Sc2AsSb (Imma, No. 74) | GGA-PBEsol | volume of the conventional unit cell: 709.2 Å³ | number of formula units Z: 8
TiIr2 (C2/m, No. 12) | MACE-MPA-0 (machine-learned potential) | volume of the conventional unit cell (Z = 4): 176.9 Å³
Cs2Sn5Br12 (Cmmm, No. 65) | r2SCAN+rVV10 | unit cell volume (Z = 2): 1392 Å³
body-centered cubic elemental lead | PET-OMat-S (machine-learned potential) | volume of the unit cell: 63.18 Å³ | number of atoms in the cell: 2
Cs2Sr2AsSb (P4mm) | r²SCAN | conventional cell volume (6 atoms): 270.6 Å³
cobalt digermanide (Fm-3m, No. 225) | r²SCAN | cell volume: 175.7 Å³ | number of atoms in the cell: 12
SrFe2HfO6 (R3, No. 146) | r²SCAN | volume of the conventional unit cell (hexagonal axes, 30 atoms): 352.7 Å³
Ag2TeS3 (Cc, No. 9) | rev-vdW-DF2 | cell volume V: 534.5 Å³ | number of formula units Z: 4 | volume per atom: 22.27 Å³
Ti3GaC (Pm-3m, No. 221) | GGA-PBEsol | cell volume V: 69.79 Å³ | number of formula units Z: 1
KIBr2Cl2 (Fmmm) | r2SCAN+rVV10 | unit cell volume (Z = 8): 1608 Å³ | volume per atom: 33.51 Å³
LiV2F5 (Imm2) | r2SCAN+U | conventional cell volume (Z = 2): 185.0 Å³
Tl2AsF5 (I4mm, No. 107) | PET-MAD-S 1.6 (machine-learned potential) | unit cell volume: 304.4 Å³ | number of atoms in the cell: 16 | volume per atom: 19.03 Å³
SrPd7 (Fm-3m, No. 225) | HSE12 | volume of the conventional unit cell: 528.0 Å³ | number of atoms in the cell: 32
ScBN2 (P3m1, No. 156) | GGA-PBEsol | unit-cell volume: 39.84 Å³ | number of formula units Z: 1
GaAsSSe3 (P1, No. 1) | LDA (remark: doubtful: it relaxed to a cell whose proportions differ from the given one's by over 8%) | volume of the unit cell: 143.1 Å³ | number of formula units Z: 1 | volume per atom: 23.85 Å³
NiCu3 (P-6m2, No. 187) | GGA-PBEsol | unit cell volume (4 atoms): 44.04 Å³
TiPSe4 (P2/m, No. 10) | r2SCAN+D3(BJ) | unit cell volume (6 atoms): 131.2 Å³
TaVAu10 (Imm2, No. 44) | r²SCAN (remark: not the ground state; doubtful) | volume of the conventional unit cell: 414.7 Å³ | number of atoms in the cell: 24
Cu2SnS2Se (Cmc2_1, No. 36) | LDA | cell volume V: 488.2 Å³ | number of formula units Z: 4 | volume per atom: 20.34 Å³
NbNi2S3 (P2_1/m, No. 11) | r2SCAN+rVV10 | unit cell volume: 204.2 Å³ | number of formula units Z: 2 | volume per atom: 17.02 Å³
m-hafnium dioxide | r²SCAN | cell volume V: 138.4 Å³ | number of formula units Z: 4 | volume per atom: 11.53 Å³
PbLa2SnO6 (R3, No. 146) | HSE06 | unit cell volume (hexagonal axes): 490.1 Å³ | number of formula units Z: 3
BaAl11 (I4_1/amd, No. 141) | r²SCAN | unit cell volume (Z = 4): 907.2 Å³ | volume per atom: 18.90 Å³
TaWCo6 (P4/mmm, No. 123) | SevenNet-0 (machine-learned potential) | volume of the conventional unit cell (8 atoms): 95.25 Å³
YbB2C (P4_2/mbc, No. 135) | r²SCAN | unit cell volume: 335.0 Å³ | number of formula units Z: 8
K3NaSn3Se8 (P4/nbm, No. 125) | r2SCAN+rVV10 | cell volume V (30 atoms): 899.7 Å³
Hf3Ta2NbC6 (C2/m) | PET-MAD-S 1.6 (machine-learned potential) | volume of the conventional unit cell: 281.4 Å³ | number of formula units Z: 2
B1 silver monochloride | revPBE | cell volume V (Z = 4): 186.6 Å³
Al4Sb3As (Amm2, No. 38) | PET-OMAD-S (machine-learned potential) | unit cell volume: 440.0 Å³ | number of formula units Z: 2
Cs3LaAc2S6 (C2/m, No. 12) | r2SCAN+rVV10 | cell volume V: 811.7 Å³ | number of atoms in the cell: 24
Ag2Te3Mo3O16 (C2, No. 5) | SevenNet-l3i5 (machine-learned potential) | volume of the unit cell (Z = 2): 717.0 Å³
Al5HfN6 (C2/m, No. 12) | PET-OMat-S (machine-learned potential) | cell volume V: 220.0 Å³ | number of atoms in the cell: 24